compound  symmetry  method  result
TiNb3C4  R-3m, rhombohedral  r2SCAN meta-GGA  volume of the unit cell (hexagonal axes) 263.8 Å³; number of formula units Z 3
VWO4  P21212, orthorhombic  r2SCAN meta-GGA  volume of the unit cell (Z = 2) 127.4 Å³
Ba7Sc6Al2O19  P63/mmc, hexagonal  r2SCAN meta-GGA  volume of the unit cell 1028 Å³; number of atoms in the cell 68
Hf2ZrSe6  P-31m, trigonal  PBE+D3(BJ)  volume of the unit cell 218.8 Å³; number of formula units Z 1; volume per atom 24.31 Å³
Y4HfP5  I4/mmm, tetragonal  r2SCAN meta-GGA  volume of the unit cell (Z = 2) 434.4 Å³
Na3ZrF8  Cmcm, orthorhombic  r2SCAN meta-GGA  volume of the unit cell (48 atoms) 740.6 Å³
Fe5Si7  I4mm, tetragonal  MACE-MPA-0 (machine-learned potential)  volume of the unit cell (Z = 2) 305.3 Å³
SbGaNAs  Pmm2, orthorhombic  r2SCAN meta-GGA  volume of the unit cell 242.8 Å³; number of atoms in the cell 12